First-principles data

Within r²SCAN+rVV10 with HSE06 band edges, the point defect Hf_i in CdI2-type HfSe2 is found to have a (+4/+3) thermodynamic transition level above the valence band edge of 0.68 eV and a (+4/+3) thermodynamic transition level below the conduction band edge of 0.47 eV.

Within r2SCAN, the H_i-Vac_O complex in monoclinic ZrO2 [P2_1/c, no. 14] (remark: the atom fills the vacancy) is found to have a (+3/+1) thermodynamic transition level above the valence band edge of 1.62 eV, a (+1/0) thermodynamic transition level above the valence band edge of 4.07 eV and a (0/-1) thermodynamic transition level above the valence band edge of 4.27 eV.

Within HSE06, the point defect C_O in 9R-BaSiO3 (9e site (0.5, 0, 0)) (remark: further charges may be stable) is found to have a (-1/-2) thermodynamic transition level above the valence band edge of 3.31 eV and a (-1/-2) thermodynamic transition level below the conduction band edge of 2.00 eV.

Within HSE06, Mn on Sr's site in SrAu2S2 [I41/amd] is found to have a (+1/0) thermodynamic transition level above the valence band edge of 0.04 eV and a (+1/0) thermodynamic transition level below the conduction band edge of 2.39 eV.